Simulation summary

According to r2SCAN+rVV10, Ga2Br2Cl (space group P-1, no. 2) has a mean Bader basin volume (Ga) of 17.3 Å³, a mean Bader basin volume (Br) of 36.1 Å³ and a mean Bader basin volume (Cl) of 29.9 Å³.
According to r2SCAN+U, BaV(PO4)2 (space group C2/m, no. 12) (temp. 300 K) has a lattice thermal conductivity (a) of 2.3 W/(m K), a lattice thermal conductivity (b) of 3.5 W/(m K) and a lattice thermal conductivity (c) of 1.7 W/(m K).